Calculated properties

## face-centered cubic Sr
r2SCAN meta-GGA results
unit-cell volume: 226.7 Å³
number of atoms in the cell: 4

## HfI6Rb2 (I4/m)
r2SCAN+rVV10 results
unit-cell volume (Z = 2): 749.2 Å³
volume per atom: 41.62 Å³

## SSb (P-3m1)
PET-OMat-S+D3(BJ) (machine-learned potential) results
unit-cell volume: 299.5 Å³
number of formula units Z: 6

## Ge7SiSn4 (P3m1)
MACE-MPA-0 (machine-learned potential) results
unit-cell volume: 322.0 Å³
number of atoms in the cell: 12

## AsLiZn (R-3m)
BEEF-vdW results
unit-cell volume (hexagonal axes): 386.0 Å³
number of atoms in the cell: 18
volume per atom: 21.45 Å³

## PbBiVO5 (C2/m)
r2SCAN meta-GGA results
unit-cell volume: 487.7 Å³
number of formula units Z: 4

## Nb6PdTa (I4/mmm)
HSE06 hybrid DFT results
unit-cell volume: 279.3 Å³
number of formula units Z: 2
volume per atom: 17.46 Å³

## bcc Mo
GGA-PBE results
unit-cell volume: 31.65 Å³
number of atoms in the cell: 2
volume per atom: 15.82 Å³

## As2KTa (I-42d)
GGA-PBEsol results
unit-cell volume (Z = 4): 532.2 Å³
volume per atom: 33.26 Å³

## YRuAl5 (P4/mmm)
r2SCAN meta-GGA results
unit-cell volume (Z = 1): 126.5 Å³

## Ba2GaIr (R3m)
r2SCAN+rVV10 results
unit-cell volume (hexagonal axes, 12 atoms): 434.8 Å³

## Fr2MgZnI6 (P-3m1)
PET-MAD-S 1.6+D3(BJ) (machine-learned potential) results
unit-cell volume: 396.4 Å³
number of formula units Z: 1

## As2OSSe (P1)
HSE06+D3(BJ) results
unit-cell volume (Z = 2): 202.6 Å³
volume per atom: 20.26 Å³

## S3W (P6/mmm)
PET-MAD-S 1.6 (machine-learned potential) results
unit-cell volume (Z = 3): 325.1 Å³

## IrPt2Fe (Pmmm)
r2SCAN meta-GGA results
remark: not the ground state; doubtful
unit-cell volume (Z = 1): 57.84 Å³

## GaSb (R-3m)
GGA-PBEsol results
unit-cell volume (hexagonal axes): 137.5 Å³
number of formula units Z: 3